crystal; space group; method; result; experiment
Li₂Ba₂SbP; P6̄m2, hexagonal; r2SCAN+rVV10; "energy above hull 27 meV/atom; cohesive energy 3.44 eV/atom; density 4.29 g/cm³; formation energy with spin-orbit coupling -1.106 eV/atom"; -
MgScGaO₄; Imma, orthorhombic; r2SCAN; "energy above hull 36 meV/atom; cohesive energy 5.81 eV/atom; density 4.42 g/cm³"; -
Am₂GeMoO₈; I4̄, tetragonal; r2SCAN; "energy above hull 0.0 meV/atom; cohesive energy 5.69 eV/atom; density 8.49 g/cm³; formation energy with spin-orbit coupling -2.647 eV/atom"; -
Han purple (BaCuSi₂O₆); I4₁/acd, tetragonal; r2SCAN; "energy above hull 0.0 meV/atom; cohesive energy 5.93 eV/atom; density 4.18 g/cm³"; -
Co3Mn3Sn2O16; Cm; r2SCAN+U; "energy above hull 133 meV/atom; density 5.38 g/cm³; formation energy with spin-orbit coupling -1.431 eV/atom"; -
Co3(AsO4)2·8H2O; C2/m; r2SCAN+U+rVV10; "energy above hull 0.0 meV/atom; density 3.27 g/cm³"; density 3.06 g/cm³ (erythrite)
Rb₂RuF₈; C2/m, monoclinic; r2SCAN; "energy above hull 43 meV/atom; cohesive energy 3.60 eV/atom; density 3.19 g/cm³"; -
RbGa₃Cl₈; C2/m, monoclinic; r2SCAN+rVV10; "energy above hull 44 meV/atom; cohesive energy 3.19 eV/atom; density 2.68 g/cm³"; -
Cu₂Pd₃O₈; C2/m, monoclinic; r2SCAN+U; "energy above hull 34 meV/atom; density 6.62 g/cm³"; -
Na₃U₃NpN₈; R3̄m, rhombohedral; r2SCAN; "energy above hull 74 meV/atom; cohesive energy 5.37 eV/atom; density 7.86 g/cm³; formation energy with spin-orbit coupling -1.265 eV/atom"; -
RbTiSeS2; P-1; r2SCAN+rVV10; "energy above hull 12 meV/atom; cohesive energy 4.32 eV/atom; density 3.47 g/cm³"; -
Na₂Co₂B₁₂O₂₁; C2/c, monoclinic; r2SCAN+U; "energy above hull 3 meV/atom; density 2.83 g/cm³"; -
KCaI₂Br; P2₁/m, monoclinic; r2SCAN+rVV10; "energy above hull 43 meV/atom; cohesive energy 3.40 eV/atom; density 3.51 g/cm³; formation energy with spin-orbit coupling -1.878 eV/atom"; -
TiVO3; P1; r2SCAN+U; "energy above hull 29 meV/atom; density 4.67 g/cm³"; -
KCuPu₂Te₄; Cmcm, orthorhombic; r2SCAN+rVV10; "energy above hull 9 meV/atom; cohesive energy 3.99 eV/atom; density 7.10 g/cm³; formation energy with spin-orbit coupling -1.154 eV/atom"; -
CuMgInTe₃; Cm, monoclinic; r2SCAN+rVV10; "energy above hull 27 meV/atom; cohesive energy 3.22 eV/atom; density 5.22 g/cm³; formation energy with spin-orbit coupling -0.531 eV/atom"; -
KPb2ScCl8; P2/m; r2SCAN+rVV10; "energy above hull 64 meV/atom; cohesive energy 3.72 eV/atom; density 3.65 g/cm³; formation energy with spin-orbit coupling -1.850 eV/atom"; -
Ra₂ZnIrO₆; Fm3̄m, cubic; r2SCAN; "energy above hull 3 meV/atom; cohesive energy 4.76 eV/atom; density 9.65 g/cm³; formation energy with spin-orbit coupling -1.914 eV/atom"; -
Cs₂Rb₂CdP₂; R3̄m, rhombohedral; r2SCAN+rVV10; "energy above hull 0.0 meV/atom; cohesive energy 2.12 eV/atom; density 3.45 g/cm³"; -
Na₃Li₂TcO₆; C2/m, monoclinic; r2SCAN; "energy above hull 12 meV/atom; cohesive energy 4.30 eV/atom; density 3.73 g/cm³"; -
C11H14ClN3O2S; P-1; r2SCAN+rVV10; "energy above hull 183 meV/atom; cohesive energy 4.69 eV/atom; density 1.55 g/cm³"; -
CsCd₂NpBr₈; P3̄, trigonal; r2SCAN+rVV10; "energy above hull 90 meV/atom; cohesive energy 3.13 eV/atom; density 4.87 g/cm³; formation energy with spin-orbit coupling -1.425 eV/atom"; -
C2H7N5O4; P21/c; r2SCAN+rVV10; "energy above hull 412 meV/atom; cohesive energy 4.05 eV/atom; density 1.78 g/cm³"; -
NiSb2Se4; C2/m; r2SCAN+rVV10; "energy above hull 18 meV/atom; cohesive energy 3.34 eV/atom; density 5.92 g/cm³; formation energy with spin-orbit coupling -0.292 eV/atom"; -